Cl4Cu7Na2O14Se4 (P-1, #2)
functional: r²SCAN
electron density of states mass: 9.5 m_e
effective density of conduction states at 300 K: 7.4e+20 per cm³
distance to the next conduction band of its spin: 0.11 eV
distance to the conduction bottom of the other spin: 0.12 eV
hole mass: 10 m_e
hole density of states mass: 4.7 m_e

MoSeS (P-6m2)
functional: r²SCAN+rVV10
electron density of states mass: 2.0 m_e
effective density of conduction states at 300 K: 6.9e+19 per cm³
distance to the next conduction band: 0.90 eV
hole mass: 0.84 m_e
hole density of states mass: 0.84 m_e
effective density of valence states at 300 K: 1.9e+19 per cm³

BaReH9 (barium rhenium hydride) (P63/mmc, #194)
functional: r²SCAN
electron density of states mass: 1.6 m_e
effective density of conduction states at 300 K: 5e+19 per cm³
distance to the next conduction band: 0.86 eV
hole mass: 1.2 m_e
hole density of states mass: 1.9 m_e
effective density of valence states at 300 K: 6.7e+19 per cm³

CuS7SiY3 (P63, #173)
functional: r²SCAN
electron density of states mass: 1.3 m_e
effective density of conduction states at 300 K: 3.8e+19 per cm³
distance to the next conduction band: 0.49 eV
hole mass: 1.6 m_e
hole density of states mass: 2.5 m_e
effective density of valence states at 300 K: 9.7e+19 per cm³

Cs4GaCl5 (cesium gallium chloride) (I4, #79)
functional: r²SCAN+rVV10
electron density of states mass: 3.9 m_e
effective density of conduction states at 300 K: 2e+20 per cm³
distance to the next conduction band: 0.29 eV
hole mass: 3.1 m_e
hole density of states mass: 6.7 m_e
effective density of valence states at 300 K: 4.4e+20 per cm³

Eu3V2O8 (C2)
functional: r²SCAN
electron density of states mass: 3.7 m_e
effective density of conduction states at 300 K: 1.8e+20 per cm³
distance to the next conduction band of its spin: 0.14 eV
distance to the conduction bottom of the other spin: 0.40 eV
hole density of states mass: 34 m_e
effective density of valence states at 300 K: 5e+21 per cm³

Sc2S3 (R-3c)
functional: r²SCAN
electron density of states mass: 4.3 m_e
effective density of conduction states at 300 K: 2.2e+20 per cm³
distance to the next conduction band: 0.00 eV
hole mass: 0.72 m_e
hole density of states mass: 0.75 m_e
effective density of valence states at 300 K: 1.6e+19 per cm³

CuFeCl5 (copper iron chloride) (P-1, #2)
functional: r²SCAN+U+rVV10
electron density of states mass: 3.2 m_e
effective density of conduction states at 300 K: 1.4e+20 per cm³
distance to the next conduction band of its spin: 0.16 eV
hole mass: 5.3 m_e
hole density of states mass: 4.8 m_e
effective density of valence states at 300 K: 2.6e+20 per cm³

Cl6NaTeTl (P-31c, #163)
functional: r²SCAN+rVV10
electron density of states mass: 5.7 m_e
effective density of conduction states at 300 K: 3.4e+20 per cm³
distance to the next conduction band: 0.00 eV
hole mass: 0.81 m_e
hole density of states mass: 0.77 m_e
effective density of valence states at 300 K: 1.7e+19 per cm³

La2O18Te6W (P3c1, #158)
functional: r²SCAN+rVV10
electron density of states mass: 3.3 m_e
effective density of conduction states at 300 K: 1.5e+20 per cm³
distance to the next conduction band: 0.00 eV
hole mass: 3.8 m_e
hole density of states mass: 4.8 m_e
effective density of valence states at 300 K: 2.6e+20 per cm³

NaCaInBr4 (sodium calcium indium bromide) (Imma, #74)
functional: r²SCAN+rVV10
electron density of states mass: 2.0 m_e
effective density of conduction states at 300 K: 7e+19 per cm³
distance to the next conduction band: 0.12 eV
hole mass: 1.4 m_e
hole density of states mass: 4.3 m_e
effective density of valence states at 300 K: 2.2e+20 per cm³

TlCaInCl6 (P-31c)
functional: r²SCAN+rVV10
electron density of states mass: 1.2 m_e
effective density of conduction states at 300 K: 3.4e+19 per cm³
distance to the next conduction band: 0.18 eV
hole mass: 1.2 m_e
hole density of states mass: 2.5 m_e
effective density of valence states at 300 K: 9.7e+19 per cm³

CaF5Sb (C2/c, #15)
functional: r²SCAN
electron density of states mass: 5.3 m_e
effective density of conduction states at 300 K: 3e+20 per cm³
distance to the next conduction band: 1.15 eV
hole mass: 1.2 m_e
hole density of states mass: 1.9 m_e
effective density of valence states at 300 K: 6.7e+19 per cm³

CaMn2O10P2 (Fddd, #70)
functional: r²SCAN+U
electron density of states mass: 1.7 m_e
effective density of conduction states at 300 K: 5.7e+19 per cm³
distance to the next conduction band of its spin: 0.66 eV
hole mass: 1.4 m_e
hole density of states mass: 1.5 m_e
effective density of valence states at 300 K: 4.7e+19 per cm³

Ba3Lu4O9 (barium lutetium oxide) (R32, #155)
functional: r²SCAN
electron density of states mass: 1.4 m_e
effective density of conduction states at 300 K: 3.9e+19 per cm³
distance to the next conduction band: 0.89 eV
hole mass: 3.2 m_e
hole density of states mass: 3.2 m_e
effective density of valence states at 300 K: 1.5e+20 per cm³

TlSr2FeO5 (thallium strontium iron oxide) (Cmc21, #36)
functional: r²SCAN+U
electron density of states mass: 0.44 m_e
effective density of conduction states at 300 K: 7.2e+18 per cm³
distance to the next conduction band of its spin: 0.97 eV
hole mass: 2.7 m_e
hole density of states mass: 5.2 m_e
effective density of valence states at 300 K: 3e+20 per cm³

CsLaO2 (R-3m)
functional: r²SCAN
electron density of states mass: 1.3 m_e
effective density of conduction states at 300 K: 3.6e+19 per cm³
distance to the next conduction band: 2.38 eV
hole mass: 1.7 m_e
hole density of states mass: 7.0 m_e
effective density of valence states at 300 K: 4.6e+20 per cm³

O12S3V2 (C2/c, #15)
functional: r²SCAN+U
electron density of states mass: 3.4 m_e
effective density of conduction states at 300 K: 1.6e+20 per cm³
distance to the next conduction band of its spin: 0.01 eV
distance to the conduction bottom of the other spin: 1.31 eV
hole mass: 10 m_e
hole density of states mass: 4.1 m_e

Ca2PbNpO6 (calcium lead neptunium oxide) (R3, #146)
functional: r²SCAN
electron density of states mass: 29 m_e
effective density of conduction states at 300 K: 3.9e+21 per cm³
distance to the next conduction band of its spin: 0.00 eV
hole mass: 19 m_e
hole density of states mass: 8.9 m_e
effective density of valence states at 300 K: 6.6e+20 per cm³

LiAgBr2 (lithium silver bromide) (P3m1, #156)
functional: r²SCAN+rVV10
electron density of states mass: 0.33 m_e
effective density of conduction states at 300 K: 4.7e+18 per cm³
distance to the next conduction band: 2.79 eV
hole mass: 2.1 m_e
hole density of states mass: 3.9 m_e
effective density of valence states at 300 K: 2e+20 per cm³

CsEuO8Te3 (P-1, #2)
functional: r²SCAN
electron density of states mass: 14 m_e
effective density of conduction states at 300 K: 1.3e+21 per cm³
distance to the next conduction band of its spin: 0.46 eV
distance to the conduction bottom of the other spin: 3.51 eV
hole mass: 6.8 m_e
hole density of states mass: 4.1 m_e

C14H17NO3 (Cc, #9)
functional: r²SCAN+rVV10
electron density of states mass: 9.3 m_e
effective density of conduction states at 300 K: 7.1e+20 per cm³
distance to the next conduction band: 0.00 eV
hole mass: 4.4 m_e
hole density of states mass: 12 m_e
effective density of valence states at 300 K: 1.1e+21 per cm³

NaCuIn2S4 (I-4)
functional: r²SCAN
electron density of states mass: 0.18 m_e
effective density of conduction states at 300 K: 1.9e+18 per cm³
distance to the next conduction band: 1.75 eV
hole mass: 1.8 m_e
hole density of states mass: 1.8 m_e
effective density of valence states at 300 K: 6.2e+19 per cm³

BaCuGdSSe2 (Cmcm, #63)
functional: r²SCAN+rVV10
electron density of states mass: 0.59 m_e
effective density of conduction states at 300 K: 1.1e+19 per cm³
distance to the next conduction band of its spin: 0.51 eV
hole mass: 0.89 m_e
hole density of states mass: 0.95 m_e
effective density of valence states at 300 K: 2.3e+19 per cm³